Formula & Space group & System & Functional & Sn isomer shift relative to CaSnO3 or SnO2 [mm/s] & Electric quadrupole splitting at the tin nucleus [mm/s] & V_zz(Sn) [×10²¹ V/m²] & EFG asymmetry parameter η at the Sn site \\
\hline
Ba7Sn(BO3)6 & #148 & 119Sn Mössbauer spectrum & r2SCAN meta-GGA & 0.04 & -0.16 & 1.91 & 0.00 \\